With r2SCAN, we obtain for IrLiNbTl [#216] a volume of the conventional unit cell of 259.6 Å³ and a number of atoms in the cell of 16.